GGA-PBE predicts that LiPdHg₂Bi₂ (space group P4₂22, no. 93) has a magnetic moment of 0.00 μB per formula unit.
r2SCAN meta-GGA gives CsZr₁₀O₄N₈ (space group P2₁/m, no. 11) a magnetic moment of 0.00 μB/formula unit.